Computed values

| Formula | Space group | Method | Electronic density of states at the Fermi level N(E_F) [per eV per atom] |
|---|---|---|---|
| RhCu2Se4 | No. 10 | DFT (r2SCAN) | 0.48 |
| ZnRhZrSc | No. 99 | DFT (r2SCAN) | 0.64 |
| AgAuSn2 | R3m | DFT (r2SCAN) | 0.36 |
| AlPd3Ca2 | No. 166 | DFT (r2SCAN) | 0.41 |
| ZnRh3La2P4 | No. 115 | DFT (r2SCAN) | 0.31 |
| Al2FeCr3 | No. 99 | DFT (r2SCAN) | 0.40 |
| YSrSi3 | No. 63 | DFT (r2SCAN) | 0.47 |
| SnAg6Mg | No. 123 | DFT (r2SCAN) | 0.30 |
| PuCu5Br12 | No. 12 | r2SCAN+U+rVV10 | 0.28 |
| GaNi2Ta2 | No. 65 | DFT (r2SCAN) | 0.57 |
| AlCo3Hf2 | No. 194 | DFT (r2SCAN) | 0.83 |
| LaScCo4B4 | P4/mmm | DFT (r2SCAN) | 0.30 |
| Ni2ScP2 | No. 129 | DFT (r2SCAN) | 0.34 |
| AuNb3Ta2 | No. 123 | DFT (r2SCAN) | 0.95 |
| Ta4VW5 | P4/mmm | DFT (r2SCAN) | 0.77 |
| Sc3Ca2Sb4 | No. 14 | r2SCAN+rVV10 | 0.45 |
| BiSbTe | No. 62 | r2SCAN+rVV10 | 0.019 |
| Ga2Ni2Y3 | No. 57 | DFT (r2SCAN) | 0.76 |
| Zr6Zn5Sn | Immm | DFT (r2SCAN) | 0.71 |
| Al2Ti2Sc | No. 127 | DFT (r2SCAN) | 1.20 |
| Ca2Pt2Ga3Ge | Cm | DFT (r2SCAN) | 0.34 |
| Zn2CrO4 | Imma | r2SCAN+U | 0.17 |
| Ir9Ru2Ni | No. 123 | DFT (r2SCAN) | 0.85 |
| ordered Hf0.25Ti0.75C | No. 221 | DFT (r2SCAN) | 0.11 |